Computed values

## Sc5SbTe4 in I4/m
r2SCAN+rVV10 results
elastic tensor component C$_{16}$: 22.7 GPa